Ru2GeSn (#123)
functional: optB88-vdW
unit cell volume: 64.27 Å³
number of formula units Z: 1

VS2 (#58)
functional: GGA-PBE
volume of the unit cell (6 atoms): 104.8 Å³
volume per atom: 17.47 Å³

La3Pt2AuIn3 (#189)
functional: r²SCAN
unit-cell volume: 219.7 Å³
number of formula units Z: 1
volume per atom: 24.41 Å³

TiSiTaC3 (#21)
functional: PET-OMAD-S (machine-learned potential)
volume of the conventional unit cell: 298.0 Å³
number of formula units Z: 4

Fe3Al2Si4 (#63)
functional: vdW-DF2
cell volume V (36 atoms): 474.5 Å³

MnO2 (#102)
functional: GGA-PBE
cell volume V (6 atoms): 56.54 Å³

In3Ga3PAs5 (R3)
functional: vdW-DF2
unit cell volume (hexagonal axes): 1030 Å³
number of atoms in the cell: 36

La3InSi (#42)
functional: r²SCAN
cell volume V (160 atoms): 4942 Å³

CsCl-type AgMg
functional: GGA-PBEsol
cell volume V: 35.38 Å³
number of formula units Z: 1

Li2Al2SeTe3 (#156)
functional: rVV10
cell volume: 232.9 Å³
number of atoms in the cell: 8

Hf2Nb2WC5 (#160)
functional: r²SCAN
unit cell volume (hexagonal axes): 689.4 Å³
number of atoms in the cell: 60

Ti2VAu (Ama2)
functional: PET-OMat-S (machine-learned potential)
cell volume V: 254.8 Å³
number of atoms in the cell: 16
volume per atom: 15.92 Å³

TaNbC2 (#129)
functional: r²SCAN
unit cell volume: 89.44 Å³
number of atoms in the cell: 8

Ti3NiB2 (#38)
functional: GGA-PBE
volume of the unit cell (12 atoms): 139.8 Å³
volume per atom: 11.65 Å³

NaVBr3 (#161)
functional: r2SCAN+U+rVV10
unit cell volume (hexagonal axes): 775.5 Å³
number of formula units Z: 6

Ba2Ru2O7 (#227)
functional: r²SCAN
unit cell volume (Z = 8): 1216 Å³
volume per atom: 13.82 Å³

SrCa3S4 (#166)
functional: HSEsol
unit-cell volume (hexagonal axes): 564.2 Å³
number of atoms in the cell: 24

HoPO4 (I41/amd)
functional: PBE+D3
volume of the conventional unit cell: 285.1 Å³
number of formula units Z: 4

WPt2Si3 (#26)
functional: PET-OMat-S (machine-learned potential)
volume of the unit cell: 180.7 Å³
number of atoms in the cell: 12
volume per atom: 15.06 Å³

TiRu3B2 (P21/m)
functional: r²SCAN
unit-cell volume: 271.9 Å³
number of atoms in the cell: 24
volume per atom: 11.33 Å³

LiSr2Mg2ScN4 (#11)
functional: r²SCAN
unit cell volume (Z = 2): 290.2 Å³
volume per atom: 14.51 Å³

Pb3Sn2ZnS6 (#99)
functional: GGA-PBEsol
unit cell volume: 286.0 Å³
number of formula units Z: 1

Cd2Ge2As3P (#5)
functional: r²SCAN
volume of the unit cell (16 atoms): 392.9 Å³
volume per atom: 24.56 Å³

KHSe (#11)
functional: HSE
remark: doubtful: it relaxed to a cell whose proportions differ from the given one's by over 8%
unit cell volume: 159.0 Å³
number of atoms in the cell: 6

Ag3In (#164)
functional: CHGNet 0.3.0 (machine-learned potential)
conventional cell volume: 78.89 Å³
number of atoms in the cell: 4

NiCuAl2 (#67)
functional: r²SCAN
cell volume (Z = 4): 199.1 Å³

PuAl2 (#191)
functional: GGA-PBEsol
remark: not the ground state
unit cell volume: 57.08 Å³
number of atoms in the cell: 3
volume per atom: 19.03 Å³

AuCd2InSe4 (#8)
functional: r²SCAN
cell volume (16 atoms): 453.5 Å³
volume per atom: 28.35 Å³

Rb2PdF6 (#225)
functional: r²SCAN
volume of the unit cell: 623.2 Å³
number of formula units Z: 4
volume per atom: 17.31 Å³

Sn6S2SeTe3 (#12)
functional: SevenNet-0 (machine-learned potential)
cell volume (Z = 2): 700.4 Å³

Mg2Al7 (#162)
functional: GGA-PBEsol
volume of the conventional unit cell (9 atoms): 157.0 Å³

Sn2WO4 (#55)
functional: r2SCAN+rVV10
cell volume V (Z = 4): 426.4 Å³